## Ti3VC3N (R3m)
HSE06 results
remark: doubtful: it includes the strain energy of another functional's geometry
ΔEf: -1.15 eV atom⁻¹

## Mo2Co5Ir (Amm2)
PBEsol results
ΔEf: -0.14 eV atom⁻¹

## La6AsP3Se2 (C2)
optB88-vdW results
remark: doubtful: it includes the strain energy of another functional's geometry
ΔEf: -1.86 eV atom⁻¹

## InGaAlBAsN3 (P1)
PET-MAD-S 1.6 (machine-learned potential) results
ΔEf: -0.31 eV atom⁻¹

## InNbO4 (indium niobate) (C2)
PBEsol results
ΔEf: -2.32 eV atom⁻¹

## CsEuS2 (P63/mmc)
PBEsol results
ΔEf: -1.66 eV atom⁻¹

## Rb2KHg3F12 (C2/m)
r2SCAN results
ΔEf: -1.90 eV atom⁻¹

## YPt7Ge2 (I4/mmm)
r2SCAN results
ΔEf: -0.71 eV atom⁻¹

## Ni4In5Sn3 (P-43m)
HSE06 results
ΔEf: -0.24 eV atom⁻¹

## Na2SnGeTe4 (Fmm2)
MACE-MPA-0 (machine-learned potential) results
ΔEf: -0.41 eV atom⁻¹

## Cd2Hg2ZnS5 (R3m)
LAK results
remark: doubtful: it includes the strain energy of another functional's geometry
ΔEf: -0.59 eV atom⁻¹

## Co2Al2SiGe (P4/nmm), 2 + 2 superlattice
PBEsol results
ΔEf: -0.45 eV atom⁻¹

## Sc4Mg3Ni (P4/mmm)
r2SCAN results
ΔEf: -0.14 eV atom⁻¹

## CsKTlTaSe4 (I222)
MACE-MPA-0+D3(BJ) (machine-learned potential) results
ΔEf: -0.95 eV atom⁻¹

## RbOsOCl4 (C2/m)
r²SCAN+rVV10 results
ΔEf: -1.28 eV atom⁻¹

## GeF4 (Cmce)
optB86b-vdW results
ΔEf: -2.41 eV atom⁻¹

## BaSrZnGaPO3 (P4/nmm)
HSE06+D3 results
ΔEf: -2.07 eV atom⁻¹

## C18H10Te4 (P-1)
PBEsol results
remark: doubtful: it includes the strain energy of another functional's geometry
ΔEf: 0.22 eV atom⁻¹

## CsRbLi2Zn2O4 (C222)
PBEsol results
ΔEf: -1.55 eV atom⁻¹

## Sr6Pt11Sn12 (Ibam)
r2SCAN results
ΔEf: -0.86 eV atom⁻¹

## YMnSb2 (P4/nmm)
PBEsol results
ΔEf: -0.55 eV atom⁻¹

## YPt3Si (P4mm)
r2SCAN results
ΔEf: -1.16 eV atom⁻¹

## MgRuRhSi (F-43m)
BEEF-vdW results
remark: doubtful: it includes the strain energy of another functional's geometry
ΔEf: -0.58 eV atom⁻¹

## YTc4P2 (Cmmm)
r2SCAN results
ΔEf: -0.79 eV atom⁻¹

## ReB3 (rhenium triboride) (R-3m)
RPA@r²SCAN results
ΔEf: -0.07 eV atom⁻¹

## ScFe2Si2 (Pbcm)
r2SCAN results
ΔEf: -0.57 eV atom⁻¹

## MgMoCl6 (R-3)
r2SCAN results
ΔEf: -1.45 eV atom⁻¹

## BaEuMgSb2 (Cmc21)
r²SCAN+rVV10 results
ΔEf: -1.17 eV atom⁻¹

## NiSe (nickel selenide) (P42/mmc)
r2SCAN results
ΔEf: -0.23 eV atom⁻¹
experimental value: NiSe (phase not stated): formation enthalpy -74.9 kJ/mol (298 K)

## cubic sodium tungstate
r2SCAN results
ΔEf: -2.35 eV atom⁻¹
experimental value: formation enthalpy -1543.9 kJ/mol

## Ti2Nb2MoNi (P4mm)
SevenNet-l3i5 (machine-learned potential) results
ΔEf: -0.14 eV atom⁻¹

## CdZn3S4 (P-43m)
HSE06+D3 results
ΔEf: -0.89 eV atom⁻¹